Calculated properties

InNaGeS4 (Cmcm) | r2SCAN+rVV10 | calculated smallest direct band-gap energy Eg,dir 1.93 eV
GaHg2KBr4 (Fddd) | r2SCAN+rVV10 | calculated smallest direct band-gap energy Eg,dir 3.38 eV | calculated SOC-corrected band gap 3.24 eV
PdH2I4 (P-1) | DFT-HSE06 | calculated smallest direct band-gap energy Eg,dir 2.04 eV | calculated SOC-corrected band gap 1.47 eV | calculated direct band gap with SOC 1.96 eV
ordered KMg0.5Zn0.5As (P-4m2) | HSE06+D3 | calculated smallest direct band-gap energy Eg,dir 1.57 eV | calculated SOC-corrected band gap 1.41 eV | D_calc 3.72 g/cm3 | formation energy with respect to competing phases -6 meV per atom
ScKSiS4 (P21) | DFT-HSE06 | calculated smallest direct band-gap energy Eg,dir 3.42 eV | calculated SOC-corrected band gap 3.37 eV
K3LuH6 (P21/c) | DFT-HSE06 | calculated smallest direct band-gap energy Eg,dir 4.24 eV | calculated SOC-corrected band gap 4.16 eV | D_calc 2.55 g/cm3 | formation energy with respect to competing phases 70 meV per atom
Fr2Mg3F8 (C2/m) | DFT-HSE06 | calculated smallest direct band-gap energy Eg,dir 7.35 eV | calculated SOC-corrected band gap 7.04 eV | calculated direct band gap with SOC 7.04 eV
PbTiO3 (P21/c) | DFT-HSE06 | calculated smallest direct band-gap energy Eg,dir 3.23 eV | calculated SOC-corrected band gap 2.89 eV | calculated direct band gap with SOC 2.97 eV